Calculated properties

| Compound | Space group | Functional | Remark | Result |
|---|---|---|---|---|
| Ca6Ga18InLa5O6S36 | P1, triclinic | DFT-HSE06 | - | unit cell volume (Z = 1) 1585 Å³ |
| Al3GaIn2N6 | P1, triclinic | DFT-PBE | - | unit cell volume 148.5 Å³; number of atoms in the cell 12 |
| CsIrO2 | R-3m | SevenNet-l3i5 (machine-learned potential) | - | unit cell volume (hexagonal axes, 12 atoms) 186.2 Å³; volume per atom 15.52 Å³ |
| Co11Pd3 | P3m1, trigonal | DFT-PBEsol | - | unit cell volume 161.0 Å³; number of atoms in the cell 14 |
| Sc3Ga4O10 | R-3m | DFT-r2SCAN | - | unit cell volume (hexagonal axes) 589.1 Å³; number of atoms in the cell 51 |
| C2HfZr | P4/mmm, tetragonal | DFT (LDA) | - | unit cell volume 48.82 Å³; number of formula units Z 1 |
| CeLiOP | P4/nmm, tetragonal | DFT-r2SCAN | - | unit cell volume (Z = 2) 129.0 Å³ |
| GePRu2Y | I4mm, tetragonal | DFT-r2SCAN | - | unit cell volume 165.6 Å³; number of atoms in the cell 10; volume per atom 16.56 Å³ |
| As2Ga2Mg | Cmmm, orthorhombic | PET-OMat-S (machine-learned potential) | doubtful: it relaxed to a cell whose proportions differ from the given one's by over 8% | unit cell volume (10 atoms) 212.3 Å³ |
| S2Sc4Si | Cmc2_1, orthorhombic | DFT-r2SCAN | - | unit cell volume (28 atoms) 542.1 Å³ |
| CO3Sr | P6_3/m, hexagonal | DFT-r2SCAN | - | unit cell volume 161.7 Å³; number of formula units Z 2; volume per atom 16.17 Å³ |
| Na2Cu3O4 | C2/m | r2SCAN+U | - | unit cell volume (18 atoms) 197.1 Å³ |
| Br6Cu2Sn | C2/m, monoclinic | HSEsol | - | unit cell volume 549.0 Å³; number of atoms in the cell 18 |
| Lu2MgS4 | Pnma, orthorhombic | DFT-HSE06 | - | unit cell volume (Z = 4) 660.5 Å³ |
| Lu2MnPt2 | Immm, orthorhombic | DFT-PBEsol | - | unit cell volume 192.1 Å³; number of formula units Z 2 |
| Cs3F6Gd | Ia-3, cubic | r2SCAN+rVV10 | - | unit cell volume (Z = 8) 2046 Å³ |